Computed values

Within DFT-PBE, NbMoO5 (Amm2, #38) (remark: another spin order may be lower) is found to have a magnetic moment per formula unit of 0.62 μB.